Calculated properties

crystal & symmetry & case & method & remark & result \\
\hline
Ti3Nb3Al10 & Cmmm & Ta substituting for Nb (next to 12 Al), 1 in 6 & r2SCAN & - & near-Fermi-level density of states (DOS, window half-width ≈ 0.4 eV) 0.485 states/eV per atom \\
Hf5Zr3N2 & Ibam & - & r2SCAN & - & average Bader charge of Hf 0.31 e; average Bader charge of Zr 0.83 e; average Bader charge of N -2.01 e \\
NbPtAg$_3$Pd & P1 & - & r2SCAN & - & cell volume per atom 16 A^3/atom \\
ZnSiN2 & R-3m & - & PET-OMAD-S+D3(BJ) (machine-learned potential) & - & G$_{VRH}$ 120.6 GPa; VRH Young's modulus 314.2 GPa; C11 545.4 GPa; C12 146.1 GPa; C13 113.5 GPa; C33 550.1 GPa \\
LaRuGa$_4$ & Pmma & - & r2SCAN & - & modulus of rigidity (G) 49.6 GPa; E 127 GPa; Poisson's ratio (μ) 0.28; crystallographic density D$_x$ 7.56 g cm⁻³; bulk modulus 94.0 GPa; universal anisotropy index A^U 0.25 \\
Rb2KTlBr4 & P2/m & - & r2SCAN+rVV10 & - & per-atom electron population of the occupied Rb(4p) states 6.0; VBM-referenced center of mass of the occupied Rb 4p partial DOS -9.46 eV; per-atom electron population of the occupied K(3p) states 6.0; VBM-referenced center of mass of the occupied K 3p partial DOS -12.16 eV; per-atom electron population of the occupied Tl(6s) states 2.0; VBM-referenced center of mass of the occupied Tl 6s partial DOS -3.21 eV \\
Ag$_3$(AsO$_4$)$_2$ & P2$_1$/c & - & r2SCAN & - & u$_{rms}$(O) along a at 298 K 0.110 Å; rms displacement of O along the b axis at 298 K 0.124 Å; root-mean-square displacement of oxygen along the c axis at 298 K 0.131 Å \\
LaPdAs & P-6m2 & - & r2SCAN & - & ratio of absorption cross-section to particle volume for a small sphere suspended in water at wavelengths of 400 to 700 nm 13 μm²/μm³; ratio of absorption cross-section to particle volume for a small sphere suspended in water at wavelengths of 700 to 1350 nm 1.9 μm²/μm³ \\
C$_8$H$_{20}$N$_{22}$O$_6$ & P-1 & - & r2SCAN+rVV10 & - & cell volume per atom 9 A^3/atom \\
TiW$_2$ & Cmme & - & LAK & - & cell volume per atom 17 A^3/atom \\
Bi2Sn5S8 & P-3m1 & electrons & HSE06 with spin–orbit coupling & - & thermopower S with 1e+18 carriers/cm³ at 300 K 71 μV/K; thermopower S with 1e+19 carriers/cm³ at 300 K 62 μV/K; thermopower S with 1e+20 carriers/cm³ at 300 K -63 μV/K; thermopower S with 1e+21 carriers/cm³ at 300 K -20 μV/K \\
AlN & - & zinc–carbon complex (Zn$_{Al}$–C$_{N}$) & HSE06 & C_N–Zn_Al(+3) has rearranged away from the named sites & metastable transition level ε(+3/+2) measured from the VBM 1.25 eV; metastable transition level ε(+3/+2) measured down from the CBM 4.35 eV \\
YSF(0001) (P6$_3$/mmc) on a KAgO(110) (I4/mmm) substrate & - & - & r2SCAN+rVV10 with HSE06 band edges & - & valence band offset of the film with respect to the substrate 1.20 eV; conduction band offset of the film with respect to the substrate 1.77 eV \\
double perovskite Cs₂NaBiF₆ & - & holes & HSE06 with spin–orbit coupling & The holes are so heavy that they may hop rather than move in bands, which the calculation assumes & thermopower S with 1e+18 carriers/cm³ at 600 K 826 μV/K; thermopower S with 1e+19 carriers/cm³ at 600 K 628 μV/K; thermopower S with 1e+20 carriers/cm³ at 600 K 429 μV/K; thermopower S with 1e+21 carriers/cm³ at 600 K 226 μV/K \\
Sr$_2$Zn$_3$Ge & Cm & - & r2SCAN & - & net magnetic moment μ 0.0 μ_B/atom \\
Al$_{0.0625}$Ga$_{0.9375}$As$_{0.5}$Sb$_{0.5}$/In$_{0.4375}$Al$_{0.5625}$As$_{0.8125}$Sb$_{0.1875}$ on AlP$_{0.3125}$Sb$_{0.6875}$(001) & - & - & HSE06 with spin–orbit coupling & - & conduction band offset of the second layer with respect to the first layer 0.104 eV; valence band offset of the first layer with respect to the second layer 0.478 eV; computed bandgap of the first layer 0.704 eV; computed bandgap of the second layer 1.286 eV \\
CsLiSnBr4Cl2 & C2 & -1% biaxial strain in the (001) plane & r2SCAN & - & lowest zone-center optical phonon frequency (negative if imaginary) 28.01 cm^-1 \\
Cs2SnIBr5 & I4mm & - & r2SCAN+rVV10 & - & energy above the hull (EAH) 7 meV atom⁻¹; E$_{coh}$ 2.93 eV/atom; crystallographic density D$_x$ 4.60 g cm⁻³; DFT+SOC formation energy -1.385 eV/atom \\
SnRuTe & P2$_1$/c & - & r2SCAN shifted to the HSE06 gap & - & 589 nm refractive index along an indicatrix axis inclined at 10° to a 4.23; 589 nm index of refraction with vibration direction nearly normal to (001) 4.66; refractive index n along [010] at λ = 589 nm 4.90 \\
TaV$_2$C & P4/nmm & - & r2SCAN with the coupling to phonons & - & r2SCAN Sommerfeld coefficient 13.26 mJ/(mol K²) \\
ordered KNaSe$_{0.5}$S$_{0.5}$ & P4mm & - & r2SCAN+rVV10 shifted to the HSE06 gap & - & refractive index n (λ → ∞) 1.88; ε$_∞$ 3.55; real part of the complex refractive index at 589 nm 1.96; long-wavelength refractive-index anisotropy 0.028; Δn at 589 nm 0.032; V-number 15 \\
CoIr & Pmmn & - & r2SCAN & - & net magnetic moment μ 0.0 μ_B/atom \\
La$_3$Co$_4$ & Immm & - & r2SCAN & metallic, and in good metals electrons carry most of the heat & B/G ratio 3.45; compressional wave velocity 3.40 km s⁻¹; transverse wave speed c$_T$ 1.55 km s⁻¹; average elastic wave velocity v$_m$ 1.75 km s⁻¹; Debye temperature (Θ$_D$) 186 K; κ$_L$,min 0.46 W m-1 K-1 \\
C$_{13}$H$_{16}$O$_4$ & P-1 & - & r2SCAN+rVV10 & - & average Bader volume of C 9.3 Å³; average Bader volume of H 6.1 Å³; average Bader volume of O 14.8 Å³ \\
KLiZnO2 & P3m1 & - & TM & - & electron band mass 0.31 m_0 \\
SrZn$_2$P$_2$ & P-3m1 & - & r2SCAN & - & crystallographic density D$_x$ 4.55 g cm⁻³; energy relative to competing phases -98 meV atom⁻¹; E$_{coh}$ 3.14 eV/atom \\
AlTiN$_2$ & R-3m & - & PBEsol+DMFT at 600 K, paramagnetic & - & m*/m$_{band}$ (DMFT) 1.27; coefficient of the T-linear electronic heat capacity per formula unit in DMFT 3.8 mJ/(mol K²); equal-time local moment from DMFT 1.436 Bohr magnetons; long-time μ$_{loc}$ (DMFT) 0.15 Bohr magnetons; computed paramagnetic-phase band gap from dynamical mean-field theory 0.0 eV \\
Ba$_2$CuAgCd$_2$S$_5$ & Cm & (001) plane strained biaxially by +2.25%, remaining dimensions unchanged & HSE06 & - & lowest zone-center optical phonon frequency (negative if imaginary) 33.92 cm^-1 \\
SrBiCuOSe$_2$ & P2$_1$/m & free holes & HSE06 with spin–orbit coupling & - & thermopower S with 1e+18 carriers/cm³ at 600 K 719 μV/K; thermopower S with 1e+19 carriers/cm³ at 600 K 520 μV/K; thermopower S with 1e+20 carriers/cm³ at 600 K 322 μV/K \\
MgV$_4$O$_{10}$ & Amm2 & - & r2SCAN+U & - & pressure derivative of the highest mode frequency 0.2 cm-1/GPa; Grüneisen parameter of the highest-frequency mode 0.01; minimum mode Grüneisen parameter γ$_{min}$ (ω ≥ 50 cm-1) -1.1; bulk modulus B 70 GPa \\
Ba$_2$IrZnSe$_6$ & Fm-3m & - & PBEsol+SOC & - & near-Fermi-level density of states (DOS, window half-width ≈ 0.2 eV) 0.937 states/eV per atom \\
TmMoO$_4$ & C2/c & - & r2SCAN & 4f moments left out & maximum magnetic moment on an individual atom 0.46 Bohr magnetons; volume magnetization μ$_{0M}$ 0.00 T; lowest energy among non-FM spin configurations, referenced to FM -2 meV per magnetic atom \\